DFT results

AlCu2InS4 (space group I-42m, No. 121), N substitutional on S (N_S)
functional: DD-RSH-CAM
remark: further charges may be stable
transition level above valence band (0/-1): 1.52 eV
transition level below conduction band (0/-1): 0.89 eV

Ag4BaBi4Sr3 (space group P-3m1, No. 164)
functional: r2SCAN+rVV10
volume: 30.3 Å³ per atom

InLa2Rh3 (space group R-3m, No. 166)
functional: r²SCAN
permittivity at 633 nm (ε1): -0.98
permittivity at 633 nm (ε2): 24

MgPd8Te2 (space group C2/m)
functional: r²SCAN
nearest neighbours (Pd–Te): 2.60 Å
nearest neighbours (Mg–Pd): 2.73 Å

Al2KO6Ta (space group R-3, No. 148)
functional: r²SCAN
formation energy: -2.88 eV per atom

BaZnPF (space group P4/nmm), (101) surface, ending in Ba over ZnF, from the bulk band edges
functional: r²SCAN
surface ionization energy: 2.45 eV

Br3CsMn (space group R-3m, No. 166)
functional: r2SCAN+U+rVV10
energy above hull: 6 meV/atom
density: 4.45 g/cm³
experiment: Br3CsMn (CsNiCl3 type, P63/mmc): density 4.33 g/cm³ (X-ray density)

B2Nb5S2 (space group Cmce, No. 64)
functional: r²SCAN
resistivity times mean free path along worst axis: 28.3 ×10⁻¹⁶ Ω m²

Mg5Pt2Y (space group Immm, No. 71)
functional: r²SCAN
states at Fermi level with spin-orbit coupling: 0.44 per eV per atom
cohesive energy with spin-orbit coupling: 3.49 eV/atom

Al6NbNi4Ta (space group I4/mmm, No. 139)
functional: PBEsol
formation energy: -0.55 eV per atom

Ni3Sn-type Al3La (space group P63/mmc, No. 194)
functional: r²SCAN
resistivity times mean free path along worst axis: 37.7 ×10⁻¹⁶ Ω m²

Al5Cu2NiPt2 (space group Cm, No. 8)
functional: r²SCAN
density: 8.241 g/cm³
mean distance to the nearest neighbour: 2.452 Å
lattice constant a: 12.09 Å
lattice constant b: 4.116 Å
lattice constant c: 6.899 Å
β of the conventional cell: 123.4 °

ThIrSi3 (space group I4mm)
functional: r²SCAN
mean interband ε2 from 800 to 2500 nm: 24

PTaV (space group P-62m, No. 189)
functional: r²SCAN
permittivity at 633 nm (ε1): 3.0
permittivity at 633 nm (ε2): 37

ScNb2O6 (space group P42/mnm)
functional: HSE06
calculated band gap: 0.00 eV

β-BiKS2
functional: r2SCAN with spin–orbit coupling
remark: The undoped crystal's own electrons and holes change the coefficient by 10 μV/K or more up to 10¹⁸ per cm³ at 900 K, and the second set's often at heavier doping and lower temperature too. Those values hang on the gap, and on giving electrons and holes the same relaxation time. r2SCAN usually makes a gap too narrow. HSE06 gives these bands a gap of 1.54 eV
undoped Seebeck coefficient (a, 900 K): -417 μV/K
undoped Seebeck coefficient (c, 900 K): -348 μV/K